{"formula": "Ba2AcNb7O17", "sg": "P2/m", "case": "wavelength: 555, thickness: 200", "xc": "r²SCAN, from the optical spectrum", "plasma energy of the free electrons [eV]": 2.26}